First-principles data

Hf2FeZn3 [R-3m] was studied in PBEsol+DMFT, where its electronic specific heat coefficient equals 18.510 mJ/(mol K²).
Within PBEsol+DMFT, Ni5Pt4 [I4/mmm] is found to have an electronic specific heat coefficient of 73.224 mJ/(mol K²).
Within PBEsol+DMFT, MAX-phase Ti2GaN is found to have an electronic specific heat coefficient of 4.744 mJ/(mol K²).
Within PBEsol+DMFT, LiCo6P4 [P-6m2] is found to have an electronic specific heat coefficient of 22.01 mJ/(mol K²).
YFe2GeP [I4mm] (+1.2% uniaxial strain along [110]) was studied in PBEsol+DMFT, where its electronic specific heat coefficient equals 7.745 mJ/(mol K²).
MnFe3Ni [R3m] was studied in PBEsol+DMFT, where its electronic specific heat coefficient equals 35.625 mJ/(mol K²).
Within PBEsol+DMFT, Mn2Fe3Al4 [P-3m1] (at 8 GPa) is found to have an electronic specific heat coefficient of 78.471 mJ/(mol K²).
Pd3AgAuSn [Pm] was studied in PBEsol+DMFT, where its electronic specific heat coefficient equals 2.958 mJ/(mol K²).
Hf2CoRh [P4/mmm] was studied in PBEsol+DMFT, where its electronic specific heat coefficient equals 13.044 mJ/(mol K²).
Within PBEsol+DMFT, CoNiCu [P4/nmm] is found to have an electronic specific heat coefficient of 29.463 mJ/(mol K²).
NiAu2Si [I4/mmm] was studied in PBEsol+DMFT, where its electronic specific heat coefficient equals 6.912 mJ/(mol K²).
Within PBEsol+DMFT, TlFeSe2 [C2/m] (-1% uniaxial strain along [010]) (remark: not the ground state) is found to have an electronic specific heat coefficient of 10.448 mJ/(mol K²).